DFT results

When Lu5Ge3C (space group P63/mcm) is calculated with r2SCAN meta-GGA, the worst-axis ρ0λ is 52.1 ×10⁻¹⁶ Ω m².